DFT results

Cr2NiSe4 (space group Fd-3m); PET-OMat-S (machine-learned potential); unit cell volume (Z = 8) 1092 Å³
AgSrAsO4 (space group Cmcm); MACE-MPA-0+D3(BJ) (machine-learned potential); conventional cell volume 432.4 Å³; number of atoms in the cell 28; volume per atom 15.44 Å³
CsLuS2 (space group P63/mmc); PW91; unit cell volume (Z = 2) 222.6 Å³
RhLa3C4 (space group P-1); MACE-MPA-0 (machine-learned potential); conventional cell volume 142.9 Å³; number of formula units Z 1
TlF (space group Pmmn); r2SCAN+rVV10; unit cell volume (Z = 2) 85.48 Å³; volume per atom 21.37 Å³
GaAs (space group P63/mmc); PBE; conventional cell volume (4 atoms) 79.51 Å³
InAsO4 (space group Cmmm); r²SCAN; cell volume V 131.9 Å³; number of atoms in the cell 12
VTaC2 (space group P-6m2); PBEsol; cell volume V 46.93 Å³; number of formula units Z 1
MoNbZrS5 (space group Cmcm); r2SCAN+rVV10; volume of the unit cell 1194 Å³; number of atoms in the cell 64; volume per atom 18.65 Å³
AgZn2GaSe4 (space group I-42m); HSE06; unit cell volume 385.9 Å³; number of formula units Z 2; volume per atom 24.12 Å³
gamma-MnS; PBEsol (remark: not the ground state); conventional cell volume (Z = 2) 84.97 Å³
In3RhMg2 (space group R-3m); r2SCAN+SOC; cell volume V (hexagonal axes) 378.4 Å³; number of atoms in the cell 18